First-principles data

GaAl4Sb5 (space group I-4m2) by SCAN -> unit cell volume 585.0 Å³, number of formula units Z 2